DFT results

Calculations on MnCoB [Pnma] (double counting: fixed, bands: r2scan, kelvin: 600) with r²SCAN+DMFT at 600 K with a fixed double counting yield a spectral weight on magnetic ions normalised to the total at the poorer edge of the DMFT energy gap, assigned 0 if there is no gap or a broad band sets it of 0.00 %.
With r²SCAN+DMFT at 600 K with a fixed double counting, we obtain for VAl₃C₃ [P6₃/mmc] (double counting: fixed, bands: r2scan, kelvin: 600) a spectral weight on magnetic ions normalised to the total at the poorer edge of the DMFT energy gap, assigned 0 if there is no gap or a broad band sets it of 0.00 %.
With r²SCAN+DMFT at 600 K with a fixed double counting, we obtain for Fe₁₃Pt₃ [Amm2] a spectral weight on magnetic ions normalised to the total at the poorer edge of the DMFT energy gap, assigned 0 if there is no gap or a broad band sets it of 0.00 % and an average long-lived magnetic moment of the Fe atoms from DMFT of 2.12 Bohr magnetons.
With r²SCAN+DMFT at 600 K with a fixed double counting, we obtain for Pr₄Mn₈GeSi₃C₄ [Pm] (remark: 4f levels left out) a spectral weight on magnetic ions normalised to the total at the poorer edge of the DMFT energy gap, assigned 0 if there is no gap or a broad band sets it of 0.00 %.
Calculations on Cr2TiNb16VO14 [P4/mmm] (j: 0.74, double counting: following, bands: pbesol, kelvin: 600) with PBEsol+DMFT at 600 K with J = 0.74 eV yield a spectral weight on magnetic ions normalised to the total at the poorer edge of the DMFT energy gap, assigned 0 if there is no gap or a broad band sets it of 0.00 %.
Calculations on Lu₂Co₁₅Ru₂ [R3̄m] (double counting: fixed, kelvin: 600) with PBEsol+DMFT at 600 K with a fixed double counting yield a spectral weight on magnetic ions normalised to the total at the poorer edge of the DMFT energy gap, assigned 0 if there is no gap or a broad band sets it of 0.00 %.
With r²SCAN+DMFT at 600 K, we obtain for BaFe2O4 [Cmc21] (double counting: following, kelvin: 600) a spectral weight on magnetic ions normalised to the total at the poorer edge of the DMFT energy gap, assigned 0 if there is no gap or a broad band sets it of 44 %.
With r²SCAN+DMFT at 600 K with a fixed double counting, we obtain for Ta₄MoFe [P4/mmm] (double counting: fixed, kelvin: 600) a spectral weight on magnetic ions normalised to the total at the poorer edge of the DMFT energy gap, assigned 0 if there is no gap or a broad band sets it of 0.00 %.